DFT results

Calculations on triclinic CLa3Sn (space group No. 2) with r²SCAN yield a formation energy of -0.55 eV per atom.
Calculations on monoclinic Cs6Fe2O5 (space group No. 8) with r2SCAN+U+rVV10 yield a formation energy of -1.48 eV per atom.
Calculations on Ti6RhPt5 (space group C2/m) with r²SCAN yield a formation energy of -0.95 eV per atom.
With r²SCAN, we obtain for orthorhombic AuBaPdYZr (space group No. 63) a formation energy of -0.56 eV per atom.